Calculated properties

compound, symmetry, method, result
RbAsF6, R-3, PBE, "volume of the conventional unit cell (hexagonal axes, 24 atoms) 405.4 Å³"
cubic perovskite RbPaO3, -, r²SCAN+rVV10, unit-cell volume 83.40 Å³; number of atoms in the cell 5
Hf6RuZn, I4/mmm, r²SCAN, unit cell volume (Z = 2) 315.5 Å³
Zn8S6SeTe, R3m, PET-OMat-S (machine-learned potential), unit cell volume (hexagonal axes) 1040 Å³; number of formula units Z 3
Sr2HfSiO6, "Fm-3m, cubic", PBEsol, unit cell volume 460.3 Å³; number of formula units Z 4
WCu6Sn, P4/mmm, PBEsol, unit cell volume (8 atoms) 105.5 Å³
BaSrIn4Bi4, "P-3m1, trigonal", PET-OMat-S (machine-learned potential), cell volume V 386.3 Å³; number of formula units Z 1
MgCd2(O2)3, "C2/m, monoclinic", r²SCANh, unit cell volume (18 atoms) 213.7 Å³
W3Ti, "Pmm2, orthorhombic", SevenNet-0 (machine-learned potential), cell volume 130.7 Å³; number of atoms in the cell 8
In3Te2S, P-3m1, PBE, volume of the conventional unit cell (6 atoms) 170.5 Å³
HfVBr6, "P-31m, trigonal", HSE06+D3(BJ), unit cell volume 231.0 Å³; number of atoms in the cell 8
Zn2PtAg, "P4/mmm, tetragonal", r²SCAN, unit cell volume 58.91 Å³; number of atoms in the cell 4
NaTlSe2, "R-3m, rhombohedral", r²SCAN, cell volume V (hexagonal axes) 305.2 Å³; number of atoms in the cell 12
zincblende zinc telluride, -, PBEsol, unit cell volume (8 atoms) 223.9 Å³
M-type LuTaO4, C2/c, r²SCAN, unit cell volume (24 atoms) 286.0 Å³
BaAg2Si2, I4/mmm, PBEsol+D3(BJ), cell volume V (10 atoms) 201.3 Å³